Simulation summary

At the GGA-PBE level, tetragonal Ba2LaCuTe4 [I-42d] shows a total spin moment of 0.00 μB per formula unit.
At the GGA-PBE level, hexagonal LaCoO3 [P63mc] shows a net moment of 0.00 μB per formula unit.
According to r²SCAN+rVV10, NaHg2GaTe4 [I-42m] has a net moment of 0.00 μB per formula unit.
According to r²SCAN+U+rVV10, monoclinic CrRuBr6 [P2/m] has a net moment of 0.00 μB/formula unit.
At the r²SCAN+rVV10 level, Sb4As2Te2Se [P-3m1] shows a net moment of 0.00 μB/formula unit.
At the r²SCAN level, rhombohedral TlYS2 [R-3m] shows a magnetic moment per formula unit of 0.00 μB.
According to r²SCAN+rVV10, hexagonal Cr2SbTe [P-6m2] (remark: another spin order may be lower) has a total spin moment of 7.02 μB/formula unit.
At the r²SCAN level, orthorhombic LiAgAl2S4 [Pmn21] shows a net moment of 0.00 μB/formula unit.